Computed values

Within r²SCAN, Cl6 Cu1 In1 K1 Rb1 (R-3m, #166) (2 + 2 superlattice) is found to have a V/N of 25.5 Å³ per atom.